DFT results

Q: What does r2SCAN+rVV10 give for Ti3Pb2O8 [C2/m]?
A: The effective mass of holes at 20° to the bc-plane normal is 0.35 m₀, the hole eff. mass (20° from c) is 1.2 m₀ and the b-axis hole effective mass is 1.4 m₀.